First-principles data

Calculations on K₂NaLiCu₄Se₄ (#12) with DFT-PBEsol yield a unit cell volume of 495.1 Å³, a number of formula units Z of 2 and a volume per atom of 20.63 Å³. With OFR2, we obtain for PdAuSn₄ (#123) a unit cell volume of 140.9 Å³ and a number of formula units Z of 1. Calculations on anatase HfO₂ with DFT-PBE yield a unit cell volume (Z = 4) of 167.7 Å³. Calculations on Mo2ZnC (P-6m2) with mBEEF yield a unit cell volume of 51.66 Å³ and a number of atoms in the cell of 4. Calculations on Li₂AgHF₂ (#164) with SevenNet-l3i5 (machine-learned potential) yield a unit cell volume (6 atoms) of 64.48 Å³. Calculations on Mg₅ZnTe₂SSe₃ (#1) with OFR2 yield a unit cell volume (Z = 1) of 318.4 Å³. Calculations on hexagonal Na₃Bi (#194) with DFT-r2SCAN yield a unit cell volume of 245.8 Å³ and a number of atoms in the cell of 8. With DFT-r2SCAN, we obtain for SrHfF₆ (#225) a unit cell volume (32 atoms) of 690.1 Å³ and a volume per atom of 21.57 Å³.